lutetium silver oxide LuAgO2 [P63/mmc, No. 194]
functional: r2SCAN
volume: 15.6 Å³ per atom

strontium silver tin telluride SrAg2SnTe4 [I-42m, No. 121]
functional: r2SCAN+rVV10
volume: 32.1 Å³ per atom

SrPdF4 [P42/mmc]
functional: r2SCAN+rVV10
volume: 16.9 Å³ per atom

sodium neodymium titanium oxide NaNdTi2O6 [Pmc21, No. 26]
functional: r2SCAN
volume: 11.4 Å³ per atom